[PBEsol] ordered Zn0.25Hg0.75Te (P-43m): cell volume (8 atoms) = 263.5 Å³
[PBE] B4HoNi (I4/mmm): unit cell volume = 479.0 Å³, number of formula units Z = 8
[r2SCAN+rVV10] I4MgMo3Te4 (R3m): volume of the conventional unit cell (hexagonal axes) = 1061 Å³, number of atoms in the cell = 36
[r2SCAN] N9SrY2Zr6 (C2/m): cell volume = 469.4 Å³, number of formula units Z = 2